Calculated properties

| crystal | space group | functional | remark | electronic thermal conductivity by Wiedemann Franz at 300 K [W/(m K)] | bulk over shear modulus | longitudinal sound speed [km/s] | transverse sound speed [km/s] | mean sound speed [km/s] | Debye temperature [K] | minimum lattice thermal conductivity [W/(m K)] |
|---|---|---|---|---|---|---|---|---|---|---|
| TiPt6Zn | P4/mmm | DFT (r2SCAN) | metallic, and in good metals electrons carry most of the heat | 37 | 2.52 | 4.59 | 2.34 | 2.62 | 317 | 0.85 |
| Y2Cu2Zn | Immm | DFT (r2SCAN) | metallic, and in good metals electrons carry most of the heat | 15 | 3.11 | 4.24 | 2.01 | 2.26 | 250 | 0.63 |